At the HSE06 level, the (1 0 0) surface plane of GaMgAs in C2, #5 (d_slab = 11.1 Å) shows a CBM depth below vacuum of 4.1 eV. At the HSE06 level, the (1 0 0) surface plane of Al4Sc2Sr6O15 in C2, #5 (Sr termination above O, from the bulk band edges) shows a CBM depth below vacuum of -2.4 eV. At the r²SCAN+SOC level, the (0 1 0) surface plane of Sr2N2Cl in C2/c, #15 (d_slab = 8.1 Å) shows a CBM depth below vacuum of 1.3 eV. According to HSE06, the (010) surface of Mg2SSe in Pmmn (16.0 Å film) has a CBM depth below vacuum of 2.7 eV. At the HSE06 level, the (1 1 0) surface plane of downeyite (SeO2) (a half layer of O termination above a half layer of Se, a half layer of O, a half layer of Se, 2 O, a half layer of O and Se, from the bulk band edges) shows a CBM depth below vacuum of 4.2 eV. At the r²SCAN level, the (0 0 1) surface plane of FeCu2GeS4 in I-42m, #121 (a half layer of Cu termination above 2 S, from the bulk band edges) shows a CBM depth below vacuum of 4.2 eV. At the HSE06 level, the (10-11) surface plane of Ca3SeS2 in P-3m1, #164 (a half layer of Se termination above Ca, from the bulk band edges) shows a CBM depth below vacuum of 2.6 eV. According to r²SCAN, the (2 0 -1) surface plane of Sn3In4O12 in P1, #1 (2 O termination above 2 O and O, from the bulk band edges) has a CBM depth below vacuum of 5.7 eV. According to HSE06, the (0 1 0) surface plane of ZnMgSe2 in Cm, #8 (ZnMgSe2 termination above ZnMgSe2, from the bulk band edges) has a CBM depth below vacuum of 3.6 eV. According to HSE06, the (1 1 0) surface plane of GaInAg2Te4 in I-4, #82 (AgGaTe2 termination above Te, from the bulk band edges) has a CBM depth below vacuum of 4.3 eV. According to r²SCAN+U, the (1 1 -1) surface plane of RuNiSrO6 in C2, #5 (0.5 O (out of 2 O) termination above 2 O and Ni, from the bulk band edges) has a CBM depth below vacuum of 5.6 eV. At the HSE06 level, the (01-11) surface plane of VTa2Ba3O9 in P-3m1, #164 (Ba3O3 termination above Ta2VO6, from the bulk band edges) (remark: The ionisation energy lies outside the usual range, so it may be wrong) shows a CBM depth below vacuum of -0.3 eV. At the r²SCAN level, the (10-1) surface of TaVO5 in P21/c (ending in O over O, O, V, V, O and TaO3, from the bulk band edges) shows a CBM depth below vacuum of 6.5 eV. At the HSE06 level, the (110) surface of AgGaSeS in I212121 (ending in Se over AgGa, from the bulk band edges) shows a CBM depth below vacuum of 4.4 eV. At the LDA level, the (1 0 0) surface plane of Ag3AsS4 in Pmn21, #31 (d_slab = 3.9 Å) shows a CBM depth below vacuum of 4.3 eV. At the HSE06 level, the (0 0 1) surface plane of Al4InAgSe8 in C2, #5 (AgAlSe2 termination above AlSe, from the bulk band edges) shows a CBM depth below vacuum of 5.4 eV. At the HSE06 level, the (100) surface of BaHf2O5 in C2/m (ending in O over BaO, from the bulk band edges) shows a CBM depth below vacuum of 2.3 eV. According to r²SCAN, the (1 1 0) surface plane of GaHg2AgS4 in I-42m, #121 (S termination above 2 Hg, from the bulk band edges) has a CBM depth below vacuum of 5.5 eV. According to r²SCAN+rVV10, the (001) surface of Bi3AsS6 in P21/m (ending in S over Bi, from the bulk band edges) has a CBM depth below vacuum of 4.8 eV. According to HISS+SOC, the (101) surface of Ba4CaF10 in I4/m (10.2 Å film) has a CBM depth below vacuum of 0.9 eV. According to r²SCAN+rVV10, the (110) surface of La3Au3Sb4 in I-43d (ending in half a plane of Sb over LaAu, from the bulk band edges) has a CBM depth below vacuum of 4.1 eV. At the HSE06+D3(BJ) level, an ultrathin sheet of Sn2HfS4Se2 in C2/m, #12 (1-layer-thick film) shows a CBM depth below vacuum of 5.3 eV. According to r²SCAN+rVV10, the (1 1 -1) surface plane of Ba3Se4I2 in C2/c, #15 (I termination above Ba, from the bulk band edges) has a CBM depth below vacuum of 3.0 eV. At the HSE06 level, the (110) surface of Ga3AlN4 in P-43m (ending in GaAlN2 over Ga2N2, from the bulk band edges) shows a CBM depth below vacuum of 3.0 eV.